Calculations on a Sr_Ag center in CaAgSbTe₃ (P2₁/m, #11) with HSE06 yield a transition level ε(1-/1+) measured from the VBM of 0.95 eV and a transition level ε(1-/1+) measured down from the CBM of 0.27 eV. Calculations on LiPa2O5 (C2/c) with r2SCAN yield a maximum ρλ over the transport axes of 424 ×10⁻¹⁶ Ω m² and a transport spin polarization of 100 %.